{"compound": "lithium protactinium neptunium sulfide (Li2PaNpS4)", "space_group": "P2/m", "method": "DFT-r2SCAN", "formation energy relative to the convex hull [meV/atom]": 52, "E_coh [eV atom⁻¹]": 5.00, "electronic density of states at the Fermi level N(EF) [per eV per atom]": 0.36, "Sommerfeld constant without mass enhancement [mJ/(mol K²)]": 6.72, "mass density [g/cm³]": 6.03, "ΔEf with SOC [eV atom⁻¹]": -1.768}
{"compound": "barium rhodium hafnium oxide (Ba3Rh2HfO9)", "space_group": "P-3m1", "method": "DFT-r2SCAN", "vibrational entropy at 50 K [J/(mol K)]": 26, "vibrational entropy at 100 K [J/(mol K)]": 99, "vibrational entropy at 200 K [J/(mol K)]": 246, "vibrational entropy at 298 K [J/(mol K)]": 362, "vibrational entropy at 600 K [J/(mol K)]": 597, "vibrational entropy at 1000 K [J/(mol K)]": 783}
{"compound": "B33 HfNi", "method": "r²SCAN+DMFT at 600 K with a fixed double counting", "relative DMFT spectral weight of the magnetic ions at the poorer gap edge (taken as 0 for no gap or a gap set by a wide band) [%]": 0.00, "electronic heat capacity coefficient by DMFT [mJ/(mol K²)]": 2.46}
{"compound": "NdSbO4", "space_group": "P21/c", "method": "DFT-r2SCAN", "vibrational entropy at 50 K [J/(mol K)]": 7.8, "vibrational entropy at 100 K [J/(mol K)]": 29.4, "vibrational entropy at 200 K [J/(mol K)]": 77.4, "vibrational entropy at 298 K [J/(mol K)]": 118.2, "vibrational entropy at 600 K [J/(mol K)]": 208.2, "vibrational entropy at 1000 K [J/(mol K)]": 280.8}
{"compound": "Sc3Sn", "space_group": "P63/mmc", "method": "DFT-r2SCAN", "formation energy relative to the convex hull [meV/atom]": 0.0, "E_coh [eV atom⁻¹]": 4.35, "electronic density of states at the Fermi level N(EF) [per eV per atom]": 0.49, "Sommerfeld constant without mass enhancement [mJ/(mol K²)]": 4.60, "mass density [g/cm³]": 4.62, "ΔEf with SOC [eV atom⁻¹]": -0.509}
{"compound": "Sr-Zn-Ga compound Sr3Zn4Ga4", "space_group": "Immm", "method": "DFT-r2SCAN", "formation energy relative to the convex hull [meV/atom]": 29, "E_coh [eV atom⁻¹]": 2.47, "electronic density of states at the Fermi level N(EF) [per eV per atom]": 0.45, "Sommerfeld constant without mass enhancement [mJ/(mol K²)]": 11.8, "mass density [g/cm³]": 5.31}
{"compound": "delafossite AgAlO2", "space_group": "R-3m", "method": "DFT-r2SCAN", "mean linear thermal expansivity at 300 K [ppm/K]": 6.730, "Grüneisen γ(300 K)": 1.274, "isobaric heat capacity at 300 K [J/(mol K)]": 73.32, "standard entropy at 298.15 K [J/(mol K)]": 69.84}
{"compound": "sodium nickel manganese telluride (NaNiMnTe3)", "space_group": "P21/m", "method": "DFT-r2SCAN", "formation energy relative to the convex hull [meV/atom]": 102, "E_coh [eV atom⁻¹]": 3.12, "electronic density of states at the Fermi level N(EF) [per eV per atom]": 0.42, "Sommerfeld constant without mass enhancement [mJ/(mol K²)]": 6.00, "mass density [g/cm³]": 5.53, "ΔEf with SOC [eV atom⁻¹]": -0.489}
{"compound": "calcium lanthanum palladium silicide (CaLaPd4Si4)", "space_group": "P4/mmm", "method": "DFT-r2SCAN", "formation energy relative to the convex hull [meV/atom]": 3, "E_coh [eV atom⁻¹]": 4.99, "electronic density of states at the Fermi level N(EF) [per eV per atom]": 0.51, "Sommerfeld constant without mass enhancement [mJ/(mol K²)]": 12.0, "mass density [g/cm³]": 6.66}
{"compound": "Ti-Ir-Co compound Ti4Ir2Co", "space_group": "R-3m", "method": "PBEsol+DMFT", "electronic heat capacity coefficient [mJ/(mol K²)]": 21.651}
{"compound": "Sr3Ni4In4", "space_group": "I-43m", "method": "r²SCAN+DMFT at 600 K with a fixed double counting", "relative DMFT spectral weight of the magnetic ions at the poorer gap edge (taken as 0 for no gap or a gap set by a wide band) [%]": 0.00, "electronic heat capacity coefficient by DMFT [mJ/(mol K²)]": 15.5}
{"compound": "MnP-type RhAs", "method": "DFT-r2SCAN", "isobaric heat capacity at 300 K [J/(mol K)]": 49.0, "mass-specific heat capacity at 300 K [kJ/(kg K)]": 0.275, "electronic contribution to the heat capacity [J/(mol K)]": 0.6}
{"compound": "Mn-Zn compound MnZn2", "space_group": "I41/amd", "method": "DFT-r2SCAN", "formation energy relative to the convex hull [meV/atom]": 20, "E_coh [eV atom⁻¹]": 2.14, "electronic density of states at the Fermi level N(EF) [per eV per atom]": 0.54, "Sommerfeld constant without mass enhancement [mJ/(mol K²)]": 3.81, "mass density [g/cm³]": 7.39}
{"compound": "ZrTiCo6Al4", "space_group": "I4/mmm", "method": "PBEsol+DMFT", "electronic heat capacity coefficient [mJ/(mol K²)]": 46.64}
{"compound": "ordered Hf0.5Ti0.5RuH3", "space_group": "Amm2", "method": "DFT-r2SCAN", "formation energy relative to the convex hull [meV/atom]": 31, "E_coh [eV atom⁻¹]": 4.12, "electronic density of states at the Fermi level N(EF) [per eV per atom]": 0.27, "Sommerfeld constant without mass enhancement [mJ/(mol K²)]": 3.20, "mass density [g/cm³]": 8.75, "ΔEf with SOC [eV atom⁻¹]": -0.352}
{"compound": "Ag2ZnSiS4", "space_group": "Pc", "method": "first-order quasi-harmonic phonons in HSE06 (with r²SCAN's k-mesh correction)", "HSE06 bulk modulus (Reuss average) at 300 K [GPa]": 58.8, "mean linear thermal expansion coefficient from 300 to 1000 K calculated with HSE06 [ppm/K]": 11.7, "average linear thermal expansion coefficient at 300 K (HSE06) [ppm/K]": 10.8, "average Grüneisen parameter at 300 K (HSE06)": 1.13, "specific heat at constant pressure at 300 K calculated with HSE06 [J/(mol K)]": 179.2, "HSE06-calculated thermal pressure slope αV·KT at 300 K [MPa/K]": 1.97}
{"compound": "Zr-Pt-Zn compound Zr11Pt4Zn9", "space_group": "Cmmm", "method": "DFT-r2SCAN", "formation energy relative to the convex hull [meV/atom]": 56, "E_coh [eV atom⁻¹]": 4.68, "electronic density of states at the Fermi level N(EF) [per eV per atom]": 0.52, "Sommerfeld constant without mass enhancement [mJ/(mol K²)]": 29.5, "mass density [g/cm³]": 8.82, "ΔEf with SOC [eV atom⁻¹]": -0.574}
{"compound": "yttrium cobalt phosphide (Y2Co3P4)", "space_group": "P-4m2", "method": "DFT-r2SCAN", "formation energy relative to the convex hull [meV/atom]": 52, "E_coh [eV atom⁻¹]": 5.05, "electronic density of states at the Fermi level N(EF) [per eV per atom]": 0.37, "Sommerfeld constant without mass enhancement [mJ/(mol K²)]": 7.92, "mass density [g/cm³]": 5.94}
{"compound": "D022 NbAl3", "method": "PBEsol+DMFT", "electronic heat capacity coefficient [mJ/(mol K²)]": 1.648}
{"compound": "La6CO2N2", "space_group": "C2/m", "method": "DFT-r2SCAN", "formation energy relative to the convex hull [meV/atom]": 39, "E_coh [eV atom⁻¹]": 5.97, "electronic density of states at the Fermi level N(EF) [per eV per atom]": 0.38, "Sommerfeld constant without mass enhancement [mJ/(mol K²)]": 9.8, "mass density [g/cm³]": 6.78}
{"compound": "Ni-Pb compound Ni5Pb", "space_group": "R32", "system": "with the lattice vectors of Pd5Pb", "method": "PBEsol+DMFT", "electronic heat capacity coefficient [mJ/(mol K²)]": 77.22}
{"compound": "hafnium zirconium iridium antimonide (Hf3Zr3IrSb2)", "space_group": "P-62m", "method": "DFT-r2SCAN", "formation energy relative to the convex hull [meV/atom]": 0.0, "E_coh [eV atom⁻¹]": 6.15, "electronic density of states at the Fermi level N(EF) [per eV per atom]": 0.60, "Sommerfeld constant without mass enhancement [mJ/(mol K²)]": 12.69, "mass density [g/cm³]": 10.68, "ΔEf with SOC [eV atom⁻¹]": -0.776}
{"compound": "Mn-Rh-Ir compound Mn2RhIr9", "space_group": "P4/mmm", "method": "DFT-r2SCAN", "formation energy relative to the convex hull [meV/atom]": 23, "E_coh [eV atom⁻¹]": 6.49, "electronic density of states at the Fermi level N(EF) [per eV per atom]": 0.88, "Sommerfeld constant without mass enhancement [mJ/(mol K²)]": 24.7, "mass density [g/cm³]": 19.24, "ΔEf with SOC [eV atom⁻¹]": -0.165}
{"compound": "La2MgNi4Ga3", "space_group": "P-4m2", "method": "DFT-r2SCAN", "formation energy relative to the convex hull [meV/atom]": 52, "E_coh [eV atom⁻¹]": 4.14, "electronic density of states at the Fermi level N(EF) [per eV per atom]": 0.72, "Sommerfeld constant without mass enhancement [mJ/(mol K²)]": 17.0, "mass density [g/cm³]": 6.95}
{"compound": "SrIrPdSi2", "space_group": "I-4m2", "method": "DFT-r2SCAN", "formation energy relative to the convex hull [meV/atom]": 52, "E_coh [eV atom⁻¹]": 5.28, "electronic density of states at the Fermi level N(EF) [per eV per atom]": 0.57, "Sommerfeld constant without mass enhancement [mJ/(mol K²)]": 6.70, "mass density [g/cm³]": 8.11, "ΔEf with SOC [eV atom⁻¹]": -0.803}
{"compound": "CaZnO2", "space_group": "Pnma", "method": "DFT-r2SCAN", "vibrational entropy at 50 K [J/(mol K)]": 4.8, "vibrational entropy at 100 K [J/(mol K)]": 20.8, "vibrational entropy at 200 K [J/(mol K)]": 57.6, "vibrational entropy at 298 K [J/(mol K)]": 88.0, "vibrational entropy at 600 K [J/(mol K)]": 151.2, "vibrational entropy at 1000 K [J/(mol K)]": 200.4}
{"compound": "Nb-W compound Nb3W5", "space_group": "Im-3m", "system": "(001) plane strained biaxially by -2.4%", "method": "PBEsol+DMFT", "electronic heat capacity coefficient [mJ/(mol K²)]": 9.184}
{"compound": "Zr6GeP2", "space_group": "P-62m", "method": "DFT-r2SCAN", "formation energy relative to the convex hull [meV/atom]": 50, "E_coh [eV atom⁻¹]": 5.99, "electronic density of states at the Fermi level N(EF) [per eV per atom]": 0.26, "Sommerfeld constant without mass enhancement [mJ/(mol K²)]": 5.40, "mass density [g/cm³]": 6.54}
{"compound": "CoPt3Ni2Cu2Al8", "space_group": "I4mm", "method": "PBEsol+DMFT", "electronic heat capacity coefficient [mJ/(mol K²)]": 24.11}
{"compound": "cobalt nickel boride (CoNiB)", "space_group": "Fmmm", "method": "PBEsol+DMFT", "electronic heat capacity coefficient [mJ/(mol K²)]": 8.529}
{"compound": "bulk Ni3Ga7", "method": "DFT-r2SCAN", "relative volume change upon formation from the pure elements [%]": -11.9, "formation enthalpy [kJ/mol]": -296, "decomposition energy (compound minus competing phases) [kJ/mol]": 13, "elastic modulus (E) [GPa]": 182, "bulk elastic modulus [GPa]": 119, "modulus of rigidity (G) [GPa]": 73}
{"compound": "zirconium cobalt germanide (ZrCo3Ge2)", "space_group": "C2/m", "method": "DFT-r2SCAN", "formation energy relative to the convex hull [meV/atom]": 71, "E_coh [eV atom⁻¹]": 4.93, "electronic density of states at the Fermi level N(EF) [per eV per atom]": 0.49, "Sommerfeld constant without mass enhancement [mJ/(mol K²)]": 6.96, "mass density [g/cm³]": 8.25}